| formula | space group | method | computed electronic band gap [eV] |
|---|---|---|---|
| Cd1 K4 N2 | R-3m | DFT-HSE06 | 1.1 |